MoSi2-type CuHf2 (I4/mmm), Hf 4f, reference: hafnium, in space group 194 / r2SCAN / binding energy relative to the Fermi level: 14.13 eV / XPS chemical shift: -0.07 eV / initial-state contribution to the core-level shift: -0.15 eV / core-hole screening contribution to the binding energy shift: 0.08 eV
monoclinic BaIrO3 (C2/m), Ba 3d, reference: barium, in space group 229 / r2SCAN / binding energy relative to the Fermi level: 779.29 eV / XPS chemical shift: -1.21 eV / initial-state contribution to the core-level shift: -2.60 eV / core-hole screening contribution to the binding energy shift: 1.39 eV
Zr3Te (I-4), Zr 3d core level, reference: zirconium, in space group 194 / r2SCAN / binding energy relative to the Fermi level: 178.91 eV / XPS chemical shift: 0.11 eV / initial-state contribution to the core-level shift: 0.14 eV / core-hole screening contribution to the binding energy shift: -0.03 eV
four-layer hexagonal BaO3Ru, O 1s, reference: IrO2, in space group 136 / r2SCAN / binding energy relative to the Fermi level: 529.13 eV / XPS chemical shift: -0.87 eV / initial-state contribution to the core-level shift: -0.99 eV / core-hole screening contribution to the binding energy shift: 0.12 eV
orthorhombic Cu3Ge, Cu 2p, reference: copper, in space group 225 / r2SCAN / binding energy relative to the Fermi level: 933.21 eV / XPS chemical shift: 0.51 eV / initial-state contribution to the core-level shift: 0.40 eV / core-hole screening contribution to the binding energy shift: 0.10 eV
CsCl-type AlIr, Al 2p3/2 / HSE06 / binding energy relative to the Fermi level: 73.86 eV
C3NTa4 (Pm-3m), N 1s, reference: TiN, in space group 225 / r2SCAN / binding energy relative to the Fermi level: 398.06 eV / XPS chemical shift: 0.89 eV / initial-state contribution to the core-level shift: 0.97 eV / core-hole screening contribution to the binding energy shift: -0.08 eV
alpha-CTa2 (P-3m1), Ta 4f, reference: tantalum, in space group 229 / r2SCAN / binding energy relative to the Fermi level: 22.82 eV / XPS chemical shift: 1.22 eV / initial-state contribution to the core-level shift: 0.94 eV / core-hole screening contribution to the binding energy shift: 0.27 eV
O2W (P4_2/mnm), W 4f, reference: tungsten, in space group 229 / r2SCAN / binding energy relative to the Fermi level: 32.80 eV / XPS chemical shift: 1.40 eV / initial-state contribution to the core-level shift: 1.35 eV / core-hole screening contribution to the binding energy shift: 0.04 eV
Y2TaPd9 (P4/mmm), Pd 3d core level, reference: palladium, in space group 225 / r2SCAN / binding energy relative to the Fermi level: 336.36 eV / XPS chemical shift: 1.28 eV / initial-state contribution to the core-level shift: 0.56 eV / core-hole screening contribution to the binding energy shift: 0.72 eV
B20 AlPt, Pt 4f7/2 / HSE06 (remark: The crystal has few states at the Fermi level, so the lifted electron may raise that level in the supercell, and the energy with it. In r2SCAN such crystals' lines lay up to 0.8 eV above those with the electron taken out) / binding energy relative to the Fermi level: 70.98 eV
CaCo2P2 (I4/mmm), Co 2p, reference: CoTe2, in space group 164 / r2SCAN / binding energy relative to the Fermi level: 778.39 eV / XPS chemical shift: 0.33 eV / initial-state contribution to the core-level shift: 0.44 eV / core-hole screening contribution to the binding energy shift: -0.11 eV